Simulation summary

According to r²SCAN, Pd₄GeP in Pnma, No. 62 has a nearest neighbours (Pd–P) of 2.37 Å and a nearest neighbours (Pd–Ge) of 2.49 Å. According to r²SCAN, SrMgNiGa in R3m has an interband ε2 (3 eV) of 4.3 and an interband ε2 (5 eV) of 4.1. At the r²SCAN level, the CaPdF₄ (100) surface in I4/mcm, No. 140 shows a surface ionization energy of 7.0 eV. According to r²SCAN, Tl₂AgGa₃Al₄S₁₂ in P2₁, No. 4 has a shear modulus of 19 GPa and a Young's modulus of 47 GPa.